crystal	symmetry	theory	reflectance at a wavelength of 450 nm [%]	reflectance at a wavelength of 550 nm [%]	reflectance at a wavelength of 633 nm [%]	reflectance at a wavelength of 650 nm [%]
tetragonal Ni₃Rh₂	#139	r2SCAN	71	69	74	74
La2Ni4PtSb3	P-4m2	r2SCAN	39	45	49	50
La4YS4	I4/m	r2SCAN+rVV10	28	35	53	57
Sr2Zn4SnSi3	P-4m2	r2SCAN	55	49	47	46